Simulation summary

half-Heusler MgNiSb [F-43m] was studied in G0W0@r2SCAN, where its G0W0 electron lifetime at 2 eV equals 12.6 fs, its mean free path for inelastic scattering of 2 eV electrons at the G0W0 level equals 6.5 nm, its mean free path for inelastic scattering of 5 eV electrons at the G0W0 level equals 2.4 nm, its quasihole lifetime at 2 eV from one-shot GW equals 2.4 fs and its hole IMFP at 2 eV (G0W0) equals 0.3 nm.
Within r2SCAN+U+rVV10, rokühnite (FeCl2·2H2O) is found to have a chlorine 3p occupation number per atom of 5.6 and a VBM-referenced center of mass of the occupied Cl 3p partial DOS of -2.69 eV.
Within r2SCAN meta-GGA, Rh5Ni4 [#139] is found to have a nickel 3d occupation number per atom of 8.7, a centroid of the occupied Ni 3d PDOS (EF = 0) of -2.17 eV, a rhodium 4d occupation number per atom of 8.2 and a centroid of the occupied Rh 4d PDOS (EF = 0) of -3.05 eV.
Within r2SCAN+rVV10, C14H18Cu2N2O14 [#2] is found to have a θCW of -5.5 K.